First-principles data

* La2ScAlO6 [P-6m2]: MACE-MPA-0 (machine-learned potential) cell volume (Z = 1) 145.4 Å³